Calculated properties

Experimentally, BeTe (F-43m) has a cohesive energy of 661 kJ/mol (heats of formation). Experimentally, BeTe (zincblende, F-43m) has a density of 5.09 g/cm³ (calculated (X-ray) density). r²SCAN gives wurtzite beryllium telluride a theoretical density of 5.01 g/cc, a ΔE vs. competing phases of 6 meV atom⁻¹ and an E_coh per atom of 3.49 eV per atom.